Calculated properties

Formula	Symmetry	Functional	Result
Li₄Mg₂SiSn	Cmm2	MACE-MPA-0 (machine-learned potential)	unit cell volume 564.3 Å³; number of formula units Z 4; volume per atom 17.64 Å³
PbCuTiH₆	F-43m	GGA-PBEsol	volume of the unit cell (36 atoms) 380.2 Å³
rock-salt ZrC	Fm-3m	r²SCAN	cell volume 104.6 Å³; number of formula units Z 4
TbThSe₂	R-3m	GGA-PBEsol	unit cell volume (hexagonal axes, 12 atoms) 290.2 Å³; volume per atom 24.18 Å³
CdS	P6₃mc	r²SCAN	conventional cell volume (12 atoms) 304.7 Å³; volume per atom 25.39 Å³
SnCuO₂	P4/nmm	PET-OMAD-S (machine-learned potential)	unit-cell volume 126.8 Å³; number of formula units Z 2; volume per atom 15.85 Å³
MnGa₄	Im-3m	GGA-PBEsol	volume of the unit cell (10 atoms) 168.1 Å³
K₃BiTa₂O₉	P-3m1	r²SCAN	unit cell volume 198.3 Å³; number of atoms in the cell 15
Ba₂MnBr₆	P2₁/c	r²SCAN+U+rVV10	volume of the conventional unit cell 577.1 Å³; number of atoms in the cell 18; volume per atom 32.06 Å³
ordered Ge₀.₂₅Si₀.₇₅	P-4m2	GGA-PBE	cell volume 86.30 Å³; number of atoms in the cell 4
ScPO₃	R3m	r²SCAN	unit cell volume (hexagonal axes) 212.9 Å³; number of formula units Z 3
ZrRu₂Si	Fm-3m	r²SCAN	cell volume V 236.1 Å³; number of formula units Z 4
LaCu6Ta4Tc4O24	P23	r²SCAN+U	unit-cell volume (39 atoms) 434.5 Å³; volume per atom 11.14 Å³
Hf₂ZrTaS₈	C2/m	rVV10	cell volume (Z = 2) 527.9 Å³; volume per atom 22.00 Å³
AlSI	P2₁/c	r²SCAN	unit cell volume (Z = 4) 377.2 Å³
Zn₂Cd₂OTe₃	C2	r²SCAN	cell volume V (Z = 2) 415.8 Å³